First-principles data

Task: estimate the r2SCAN+U result for tetragonal CuMnO6Sb (space group P4_2nm).
Answer: K0 213 GPa

Q: What does DFT (r2SCAN) give for orthorhombic intermetallic AgAu5Zn2 (space group Pbam)?
A: The calculated band gap with SOC is 0.00 eV.

Q: What does DFT (LDA) give for tetragonal magnesium zinc oxide MgZnO2(1 0 0) (space group P-4m2) (14.6 Å slab)?
A: The surface ionization potential (IP) is 5.84 eV.

Q: What does hybrid DFT (HSE06) give for orthorhombic cadmium mercury selenide Cd3Hg2Se5 (space group Imm2)?
A: The a is 4.361 Å, the unit-cell parameter b is 21.80 Å, the c-axis lattice parameter is 6.154 Å, the mass density is 6.435 g cm⁻³ and the average nearest-neighbor distance is 2.665 Å.